crystal & symmetry & case & functional & electron-phonon resistivity at 300 K [μΩ·cm] \\
\hline
ZrV$_3$B$_8$ & P6/mmm, no. 191 & - & r²SCAN & 10.8 \\
HfZr$_2$VN$_4$ & P-6m2, no. 187 & - & PBEsol & 62.8 \\
Hf$_2$V$_2$W$_3$ & R-3m, no. 166 & in the Ti$_2$V$_2$W$_3$ lattice & PBEsol & 26.4 \\
LaAl$_2$B$_2$ & P-3m1, no. 164 & - & r²SCAN & 20.3 \\